Computed values

formula, symmetry, case, functional, remark, formation energy [eV]
Sr₂Pd₃AuGa₄, #115, "neutral native Au interstitial, 30-atom cell, from the pure elements", PET-MAD-S 1.6 (machine-learned potential), -, 0.9
Ba2Au5Ag5, Pmmm, "neutral Ag vacancy (next to 3 Ag and 5 Au), 24-atom cell, from the pure elements", MACE-MPA-0 (machine-learned potential), -, 0.7
MgCd₂Zn₄Te₇, #160, "neutral Mg-on-Zn antisite defect (site 1 of 4), 42-atom cell, from the pure elements", HSE, -, -0.9
BaRh₃Ge₂, #74, "neutral Rh monovacancy (site 1 of 2), 36-atom cell, from the pure elements", GGA-PBEsol, doubtful, 1.3
SrIrCuZn, #160, "neutral Ir-on-Zn antisite defect, 32-atom cell, from the pure elements", r²SCAN, -, 0.1
Ti₆BP₂, #189, "neutral Ti monovacancy (12-fold site), 27-atom cell, from the pure elements", r²SCAN, -, 3.6
Nb₂Ru₇Al₅, #10, "neutral Nb-on-Al antisite defect (next to 6 Al and 8 Ru), 28-atom cell, from the pure elements", GGA-PBEsol, -, 0.2
AgInS₂, #166, "neutral Ag monovacancy, Ag-rich", r²SCAN, -, 0.5
InGa₄BAs₆, #115, "neutral B-on-As antisite defect (next to 2 Ga and 2 In), 24-atom cell, from the pure elements", r²SCAN, -, 2.7
Pt₂Ni₃Sn₄, #156, "neutral Ni monovacancy (next to 2 Pt and 6 Sn), 36-atom cell, from the pure elements", PET-OMat-S (machine-learned potential), -, 0.9
PtAu3Ag4, P-1, "neutral Ag vacancy (next to 6 Ag, 5 Au and 1 Pt), 32-atom cell, from the pure elements", PET-MAD-S 1.6 (machine-learned potential), -, 0.7
Au₆AgSn, #187, "neutral H in an interstitial position, 24-atom cell, from the pure elements", vdW-DF2, doubtful: it includes the strain energy of another functional's geometry, 1.5